Calculated properties

1. MgCoBO₄ (space group #62), O-site vacancy, Wyckoff 4c, x = 0.05, y = 0.25, z = 0.74: HSE06 (remark: further charges may be stable) trap level Et − Ev (+/0) 2.62 eV, trap depth Ec − Et (+/0) 1.79 eV
2. K₃Na₂SnP₃ (space group #64), Mg at the Na position, Wyckoff 8d, x = 0.24, y = 0, z = 0, optimal growth conditions for forming this defect: r²SCAN+rVV10 with HSE06 band edges (remark: further charges may be stable) defect formation energy ΔHD,q (q = +1, EF = EV) -0.72 eV
3. K2VPN4 (space group I-4): r²SCAN Vzz at the V nucleus -0.05 ×10²¹ V/m², asymmetry parameter of the electric field gradient at V 0.00, magnitude of the V quadrupole coupling constant 0.063 MHz, frequency of the uppermost V NQR line 0.014 MHz, Vzz at the P nucleus 0.073 ×10²¹ V/m², asymmetry parameter of the electric field gradient at P 0.00
4. AcNiTcO6 (space group P312): r²SCAN+U shifted to the HSE06 gap calculated excess of the optical onset over the energy gap 0.03 eV, photon energy at which the direct absorption coefficient reaches 10 μm⁻¹ 2.00 eV, α_direct at λ = 589 nm 15 per μm, ideal solar cell efficiency for a 0.5 μm thick absorber with direct absorption only 31.6 %
5. FeTeBr7 (space group P1): r²SCAN+U+rVV10 shear elastic modulus 6.9 GPa, elastic modulus 17.3 GPa, Poisson's ratio 0.26, density ρ 4.16 g/cc, bulk modulus of elasticity 12.1 GPa, universal anisotropy index A^U 0.08
6. AgTaO₃/PbZr₀.₂₅Ti₀.₇₅O₃, pseudomorphic on SrTiO₃(001): a dielectric-dependent hybrid with spin–orbit coupling valence-band edge of AgTaO₃ above that of PbZr₀.₂₅Ti₀.₇₅O₃ -0.577 eV, calculated Eg(AgTaO₃) 3.285 eV, calculated Eg(PbZr₀.₂₅Ti₀.₇₅O₃) 2.437 eV
7. CdSn₀.₉Si₀.₁P₂ (space group #122), randomly mixed alloy: r²SCAN+rVV10 average Sn–P bond length 2.51 angstrom, average Si–P bond length 2.28 angstrom
8. CaNb₄O₁₁ (space group #182): r²SCAN formation energy relative to the convex hull 2 meV per atom, atomization energy per atom 6.71 eV per atom, density ρ 4.72 g/cc